DFT results

When KBeTiTe$_3$ in P2$_1$/m, #11 is calculated with r2SCAN+rVV10, the energy above the ground-state hull is 20 meV per atom, the cohesive energy is 3.71 eV atom⁻¹, the DOS at E$_F$ is 0.12 per eV per atom, the Sommerfeld parameter γ from the bare DOS at E$_F$ is 1.68 mJ/(mol K²), the calculated density is 4.60 g/cm^3 and the ΔH$_f$ (incl. SOC) is -0.825 eV atom⁻¹. When YSc$_2$SnC in P4/mmm, #123 is calculated with DFT (r2SCAN), the energy above the ground-state hull is 26 meV per atom, the cohesive energy is 5.44 eV atom⁻¹, the DOS at E$_F$ is 0.50 per eV per atom, the Sommerfeld parameter γ from the bare DOS at E$_F$ is 5.85 mJ/(mol K²), the calculated density is 5.10 g/cm^3 and the ΔH$_f$ (incl. SOC) is -0.833 eV atom⁻¹. We ran DFT (r2SCAN) on Sc$_3$Nb in Pmm2, #25 and found that its energy above the ground-state hull is 122 meV per atom, its cohesive energy is 4.51 eV atom⁻¹, its DOS at E$_F$ is 0.91 per eV per atom, its Sommerfeld parameter γ from the bare DOS at E$_F$ is 8.60 mJ/(mol K²) and its calculated density is 4.23 g/cm^3. We ran DFT (r2SCAN) on HfCuZn$_{11}$ in C2/m, #12 and found that its energy above the ground-state hull is 3 meV per atom, its cohesive energy is 2.17 eV atom⁻¹, its DOS at E$_F$ is 0.19 per eV per atom, its Sommerfeld parameter γ from the bare DOS at E$_F$ is 5.9 mJ/(mol K²), its calculated density is 8.63 g/cm^3 and its ΔH$_f$ (incl. SOC) is -0.133 eV atom⁻¹. We ran DFT (r2SCAN) on YMg$_3$Ir in P2$_1$/m, #11 and found that its energy above the ground-state hull is 40 meV per atom, its cohesive energy is 3.67 eV atom⁻¹, its DOS at E$_F$ is 0.57 per eV per atom, its Sommerfeld parameter γ from the bare DOS at E$_F$ is 6.70 mJ/(mol K²), its calculated density is 5.36 g/cm^3 and its ΔH$_f$ (incl. SOC) is -0.379 eV atom⁻¹. We ran DFT (r2SCAN) on BaRuIn2Ga in P4/mmm and found that its energy above the ground-state hull is 105 meV per atom, its cohesive energy is 3.61 eV atom⁻¹, its DOS at E$_F$ is 0.66 per eV per atom, its Sommerfeld parameter γ from the bare DOS at E$_F$ is 7.80 mJ/(mol K²) and its calculated density is 6.85 g/cm^3. We ran DFT (r2SCAN) on Gd$_3$Mg$_3$CuIn$_2$ in P$\bar{6}$2m, #189 and found that its energy above the ground-state hull is 4 meV per atom, its cohesive energy is 3.25 eV atom⁻¹, its DOS at E$_F$ is 0.47 per eV per atom, its Sommerfeld parameter γ from the bare DOS at E$_F$ is 9.90 mJ/(mol K²) and its calculated density is 6.29 g/cm^3. We ran DFT (r2SCAN) on Y3Pt2Ga4 in C2/m and found that its energy above the ground-state hull is 20 meV per atom, its cohesive energy is 4.94 eV atom⁻¹, its DOS at E$_F$ is 0.29 per eV per atom, its Sommerfeld parameter γ from the bare DOS at E$_F$ is 6.03 mJ/(mol K²), its calculated density is 8.61 g/cm^3 and its ΔH$_f$ (incl. SOC) is -1.031 eV atom⁻¹.